Calculated properties

Crystal & Space group & Theory & Transverse sound velocity v_t of the polycrystalline aggregate [km/s] & θ_D from elastic constants [K] \\
\hline
Cu4ICl3 & P-43m & PET-OMAD-S (machine-learned potential) & 1.542 & 190.6 \\